First-principles data

| Crystal | Symmetry | Case | Functional | Median mean free path Λ of thermal energy carriers [nm] | Median speed of heat-carrying phonons [km/s] | Median phonon scattering time for heat-carrying modes [ps] |
|---|---|---|---|---|---|---|
| epsilon-Ag₂O₁₁V₄ | - | absolute temperature 300 K | r2SCAN meta-GGA | 2.1 | 2.3 | 0.90 |
| claudetite I (As₂O₃) | - | absolute temperature 300 K | r²SCAN+rVV10 | 12 | 1.8 | 6.3 |
| kalininite (Cr₂S₄Zn) | - | absolute temperature 300 K | r2SCAN meta-GGA | 210 | 3.3 | 49 |
| SrGa2S4 | Fddd | at 600 K | r2SCAN meta-GGA | 34 | 2.5 | 11 |
| BeMgTe₂ | Pmn2₁ | absolute temperature 300 K | r²SCAN+rVV10 | 98 | 2.0 | 50 |
| BaYGe4N7 | P63mc | at 300 K | r2SCAN meta-GGA | 77 | 3.4 | 20 |
| Bi2Ge3Te6 | R3m | at 600 K | r²SCAN+rVV10 | 4.6 | 1.1 | 4.0 |
| CrB-type ScSi | Cmcm | at 600 K | r2SCAN meta-GGA | 23 | 4.1 | 5.2 |
| double perovskite La₂LiO₆Sb | - | absolute temperature 300 K | r2SCAN meta-GGA | 29 | 2.7 | 8.0 |
| AgCuZnSiTe4 | I-4 | at 300 K | r²SCAN+rVV10 | 71 | 1.7 | 37 |
| Dy₂O₅Ti | Pnma | absolute temperature 300 K | r2SCAN meta-GGA | 74 | 2.9 | 23 |
| Br₉Hf₂Rb | P2/c | absolute temperature 300 K | r²SCAN+rVV10 | 7.1 | 1.1 | 6.0 |
| Ag₃Ca₂O₆Ru | C2/m | absolute temperature 300 K | r2SCAN meta-GGA | 18 | 2.6 | 5.7 |
| CoS2O6F2 | P-3 | at 300 K | r²SCAN+U+rVV10 | 12 | 2.5 | 4.7 |
| KN₂Np | C2/m | absolute temperature 600 K | r2SCAN meta-GGA | 11 | 2.6 | 4.1 |
| D022 Ni₃V | I4/mmm | absolute temperature 300 K | r2SCAN meta-GGA | 19 | 2.6 | 8.0 |
| Nb₂PS₁₀ | P2₁2₁2 | absolute temperature 300 K | r²SCAN+rVV10 | 28 | 1.6 | 17 |
| Ga₂SSe₃Zn | P1 | absolute temperature 600 K | r2SCAN meta-GGA | 59 | 2.3 | 23 |
| α-MnTe | P63/mmc | at 300 K | r²SCAN+rVV10 | 6.7 | 1.9 | 3.2 |
| GaKO₆Se₂ | Pnma | absolute temperature 300 K | r2SCAN meta-GGA | 11 | 2.4 | 5.1 |
| KNdGeS4 | P21 | at 300 K | r²SCAN+rVV10 | 15 | 2.0 | 6.7 |
| Ca₃P₂ | Ia3̄ | absolute temperature 600 K | r²SCAN+rVV10 | 25 | 2.7 | 9.1 |
| Ag2MgSnS4 | P-42m | at 300 K | r2SCAN meta-GGA | 6.9 | 1.9 | 3.5 |
| 9R-CsF₃Ni | - | absolute temperature 300 K | r²SCAN+U | 22 | 2.0 | 11 |